## Ti2N2S (space group I4/mmm, no. 139)
AM05 results
volume of the unit cell: 164.3 Å³
number of formula units Z: 2

## monoclinic ZrO2 (space group P21/c, no. 14)
PET-MAD-S 1.6 (machine-learned potential) results
unit cell volume: 141.8 Å³
number of atoms in the cell: 12

## Pt4Rh3Ru3Ge2 (space group P3m1, no. 156)
r²SCAN+rVV10 results
unit cell volume (24 atoms): 342.0 Å³

## Mg2SiGeBi4 (space group I-4, no. 82)
DFT-PBEsol results
volume of the conventional unit cell: 534.9 Å³
number of formula units Z: 2
volume per atom: 33.43 Å³

## AgPt3 (space group I4/mmm, no. 139)
DFT-r2SCAN results
unit cell volume (8 atoms): 125.1 Å³
volume per atom: 15.64 Å³

## AlAg6 (space group I4/mmm, no. 139)
DFT-r2SCAN results
cell volume (Z = 2): 237.6 Å³

## VZr2N3 (space group Immm, no. 71)
DFT-r2SCAN results
unit cell volume (Z = 2): 136.0 Å³

## Pb2CdMgO4 (space group Pm, no. 6)
MACE-MPA-0+D3(BJ) (machine-learned potential) results
unit-cell volume: 146.2 Å³
number of formula units Z: 1
volume per atom: 18.28 Å³